First-principles data

formula	symmetry	system	theory	result	experimental value
orthorhombic Sc5InN6	Cmmm, orthorhombic	ε_biax = +2% in the (100) plane	DFT (PBE)	calculated Eg 0.40 eV	-
tetragonal KTl2F3	I4/mmm, tetragonal	-	the Bethe-Salpeter equation (on r2SCAN's bands)	BSE binding energy of the lowest singlet exciton 0.596 eV; E(first bright exciton) − E(S1) 0.000 meV; total oscillator strength density of the lowest-lying bright exciton 5.35 per nm³	-
t-hafnium dioxide	-	(1 0 0) facet, 7.2 Å slab	RPBE	calculated min. direct gap 3.806 eV	bulk HfO2 (phase not stated): smallest direct gap = 5.9 eV
B2 MgAg	-	-	DFT (r2SCAN)	bulk resistivity at room temperature 3.7 μΩ cm	resistivity = 4.873 μΩ cm